formula	theory	remark	result
cubic RbF(100)/tetragonal AlInP2(001) [zincblende (100)] junction	r²SCAN+rVV10	-	work of separation per unit area 0.566 J m-2; minimum atom–atom distance between film and substrate 2.27 Å; interface dipole -2.05 eV
Ni(111) on SrMoO4(112)	r²SCAN+rVV10	this method failed a lab check: a work of adhesion's change between two substrates	interface separation energy 0.96 J m-2; work of adhesion Wad (at most 2γ_metal) 0.96 J m-2; contact angle (CA) 128 °